First-principles data

When Ba₄SnTeBr₂ (P2/m, #10) is calculated with r²SCAN+rVV10, the colour CIELAB (L*) is 53, the colour CIELAB (a*) is 1, the colour CIELAB (b*) is 4 and the colour CIELAB (C*) is 4.

We ran DFT (r2SCAN) on Y2PdGa10 (I4/mmm) and found that its colour CIELAB (L*) is 84, its colour CIELAB (a*) is -1, its colour CIELAB (b*) is 1 and its colour CIELAB (C*) is 1.

When SrPtBi (P-6m2) is calculated with r²SCAN+rVV10, the colour CIELAB (L*) is 67, the colour CIELAB (a*) is -1, the colour CIELAB (b*) is -10 and the colour CIELAB (C*) is 10.

We ran DFT (r2SCAN) on La₃ZnIn₂ (P4/mmm, #123) and found that its colour CIELAB (L*) is 83, its colour CIELAB (a*) is -6, its colour CIELAB (b*) is 4 and its colour CIELAB (C*) is 7.

We ran DFT (r2SCAN) on Ba₄CaAl₅Sn (P6̄m2, #187) and found that its colour CIELAB (L*) is 77, its colour CIELAB (a*) is 2, its colour CIELAB (b*) is 1 and its colour CIELAB (C*) is 3.

We ran DFT (r2SCAN) on La₃Ni₂Rh₇ (R3̄m, #166) and found that its colour CIELAB (L*) is 82, its colour CIELAB (a*) is 2, its colour CIELAB (b*) is 4 and its colour CIELAB (C*) is 4.

We ran DFT (r2SCAN) on Y₃PdPt₂In₃ (P6̄2m, #189) and found that its colour CIELAB (L*) is 76, its colour CIELAB (a*) is -5, its colour CIELAB (b*) is 2 and its colour CIELAB (C*) is 5.

When La₅PtAg₂ (Pbam, #55) is calculated with DFT (r2SCAN), the colour CIELAB (L*) is 82, the colour CIELAB (a*) is -3, the colour CIELAB (b*) is 11 and the colour CIELAB (C*) is 12.

We ran DFT (r2SCAN) on Ba₂SiN₂ (Cmce, #64) and found that its colour CIELAB (L*) is 53, its colour CIELAB (a*) is -5, its colour CIELAB (b*) is 3 and its colour CIELAB (C*) is 6.

We ran DFT (r2SCAN) on YCo₄Al (P6̄m2, #187) and found that its colour CIELAB (L*) is 82, its colour CIELAB (a*) is -1, its colour CIELAB (b*) is 3 and its colour CIELAB (C*) is 3.

We ran DFT (r2SCAN) on Y₃RhAl₃Sn₂ (P6̄2m, #189) and found that its colour CIELAB (L*) is 75, its colour CIELAB (a*) is 2, its colour CIELAB (b*) is -1 and its colour CIELAB (C*) is 3.

We ran DFT (r2SCAN) on PtCu₄Zn₃ (Pmma, #51) and found that its colour CIELAB (L*) is 87, its colour CIELAB (a*) is 2, its colour CIELAB (b*) is 11 and its colour CIELAB (C*) is 11.

When ScAuSi (Pnma) is calculated with DFT (r2SCAN), the colour CIELAB (L*) is 77, the colour CIELAB (a*) is 3, the colour CIELAB (b*) is 2 and the colour CIELAB (C*) is 3.

When RhPdCuIn (F4̄3m, #216) is calculated with DFT (r2SCAN), the colour CIELAB (L*) is 79, the colour CIELAB (a*) is -1, the colour CIELAB (b*) is 4 and the colour CIELAB (C*) is 4.

We ran DFT (r2SCAN) on Pt₇CuGe₂ (I4/mmm, #139) and found that its colour CIELAB (L*) is 82, its colour CIELAB (a*) is 0.00, its colour CIELAB (b*) is 1 and its colour CIELAB (C*) is 1.

We ran DFT (r2SCAN) on IrPtGa2 (P4/mmm) and found that its colour CIELAB (L*) is 74, its colour CIELAB (a*) is 5, its colour CIELAB (b*) is 0.00 and its colour CIELAB (C*) is 5.

When BaPtIn₄ (Cmcm, #63) is calculated with DFT (r2SCAN), the colour CIELAB (L*) is 85, the colour CIELAB (a*) is 0.00, the colour CIELAB (b*) is 5 and the colour CIELAB (C*) is 6.

We ran DFT (r2SCAN) on ThFe₅ (P6/mmm, #191) and found that its colour CIELAB (L*) is 81, its colour CIELAB (a*) is -2, its colour CIELAB (b*) is 4 and its colour CIELAB (C*) is 4.

We ran DFT (r2SCAN) on VCoIr (P6₃/mmc, #194) and found that its colour CIELAB (L*) is 84, its colour CIELAB (a*) is 0.00, its colour CIELAB (b*) is -2 and its colour CIELAB (C*) is 2.

When W₂Ru₅AlB₂ (P4/mbm, #127) is calculated with DFT (r2SCAN), the colour CIELAB (L*) is 79, the colour CIELAB (a*) is 0.00, the colour CIELAB (b*) is 2 and the colour CIELAB (C*) is 2.

When Zn₂In₂Bi (P4/mbm, #127) is calculated with DFT (r2SCAN), the colour CIELAB (L*) is 93, the colour CIELAB (a*) is 0.00, the colour CIELAB (b*) is 1 and the colour CIELAB (C*) is 1.

When Sc6SbP2Se3 (C2/m) is calculated with DFT (r2SCAN), the colour CIELAB (L*) is 62, the colour CIELAB (a*) is 0.00, the colour CIELAB (b*) is -3 and the colour CIELAB (C*) is 3.

We ran DFT (r2SCAN) on Ca₂Pt₂ZnAl (Ibam, #72) and found that its colour CIELAB (L*) is 86, its colour CIELAB (a*) is -2, its colour CIELAB (b*) is 13 and its colour CIELAB (C*) is 13.

We ran DFT (r2SCAN) on Zr₄TaIn₃ (I4/mmm, #139) and found that its colour CIELAB (L*) is 80, its colour CIELAB (a*) is -1, its colour CIELAB (b*) is 4 and its colour CIELAB (C*) is 5.